Q: What does r2SCAN give for tetragonal La2PdO4 [P4/ncc, No. 130]?
A: The effective mass of conduction electrons within the a–b plane is 1.5 m0.

Task: estimate the r2SCAN+rVV10 result for monoclinic InCrTe3 [P2_1/m, No. 11].
Answer: mean Bader basin volume V_Bader of In 21.5 Å^3, mean Bader basin volume V_Bader of Cr 12.6 Å^3 and mean Bader basin volume V_Bader of Te 37.2 Å^3

Q: What does r2SCAN+rVV10 with HSE06 band edges give for P63mc CdSe(10-10) on F-43m GaN(100)?
A: The barrier height for holes going from the film to the substrate is 0.52 eV and the barrier height for electrons going from the substrate to the film is -1.03 eV.

Task: estimate the r2SCAN result for orthorhombic Sc2Mg3Fe2 [Cmmm, No. 65].
Answer: mean Bader basin volume V_Bader of Sc 13.0 Å^3, mean Bader basin volume V_Bader of Mg 21.1 Å^3 and mean Bader basin volume V_Bader of Fe 24.9 Å^3

Q: What does r2SCAN give for monoclinic Y4Mg3Co2 [P2/m, No. 10]?
A: The stiffness matrix element C46 is -2.5 GPa.

Q: What does r2SCAN+rVV10 give for VO2(B) [C2/m]?
A: The largest site-resolved magnetic moment is 1.01 Bohr magnetons, the saturation magnetisation μ_0M_s is 0.35 T, the magnitude of the spin polarisation P at the Fermi energy is 100 % and the energy gain of the FM state over the most stable alternative spin configuration is 11.2 meV per magnetic atom.

Task: estimate the r2SCAN result for orthorhombic La3Zn8Al3 [Immm, No. 71].
Answer: σ_abs/V for a small spherical nanoparticle in water at λ = 400–700 nm 15 μm²/μm³ and σ_abs/V for a small spherical nanoparticle in water at λ = 700–1350 nm 4.1 μm²/μm³

Q: What does r2SCAN give for HfMnAu4 [P4/mmm] (remark: metallic, and in good metals electrons carry most of the heat)?
A: The Pugh ratio (K/G) is 3.33, the P-wave velocity VP is 3.62 km/s, the S-wave velocity VS is 1.67 km/s, the Debye sound velocity vD is 1.89 km/s, the T_Debye is 215 K and the κ_min is 0.57 W/m·K.

Task: estimate the r2SCAN result for the (10-10) face of hexagonal Ti5GaSb3 [P6_3/mcm, No. 193].
Answer: γ_surf 1.18 J/m²

Q: What does r2SCAN give for tetragonal SrCa2SiO [P4/mmm, No. 123]?
A: The interband ε2 at 3 eV is 10 and the interband ε2 at 5 eV is 4.5.

Task: estimate the r2SCAN result for orthorhombic La2MgMnSe5 [Cmc2_1, No. 36].
Answer: electron m* (∥ a) 0.50 m0, electron effective mass along [001] 0.56 m0 and electron effective mass me* along the b direction 1.7 m0

Task: estimate the r2SCAN+rVV10 result for cubic Cs2KCoH6 [Fm-3m, No. 225].
Answer: formation energy per atom -0.31 eV atom⁻¹

Q: What does PET-OMat-S (machine-learned potential) give for cubic GaFe [Pm-3m, No. 221]?
A: The GH is 56.31 GPa, the aggregate Young's modulus Y (VRH) is 151.7 GPa, the highest Γ-point phonon frequency of the simulation cell is 251.2 cm^-1, the Poisson's ratio from the Hill-averaged bulk and shear moduli is 0.347, the longitudinal acoustic velocity (polycrystalline average) is 5.287 km/s and the polycrystalline transverse sound velocity is 2.558 km/s.

Q: What does r2SCAN give for orthorhombic CaZrS3 (calcium zirconium sulfide) [Pnma, No. 62]?
A: The one-dimensional rms displacement of Ca atoms at 298 K is 0.106 Å, the one-dimensional rms displacement of Zr atoms at 298 K is 0.081 Å and the one-dimensional rms displacement of S atoms at 298 K is 0.087 Å.

Task: estimate the r2SCAN+U result for orthorhombic TiF3 (titanium(III) fluoride) [Cmmm, No. 65].
Answer: electron effective mass me* along the b direction 1.4 m0, electron m* (∥ a) 1.4 m0 and electron effective mass along [001] 14 m0

Q: What does r2SCAN+DMFT at 600 K with a fixed double counting, paramagnetic give for cubic Cr3Al2C [P4_132, No. 213] (double counting: fixed, bands: r2scan, kelvin: 600)?
A: The DMFT gap in the paramagnetic phase is 0.0 eV, the maximum persistent local moment μ_loc (one Cartesian component, paramagnetic DMFT) is 0.90 Bohr magnetons and the largest DMFT instantaneous local moment m_inst along the spin quantisation axis is 2.15 Bohr magnetons.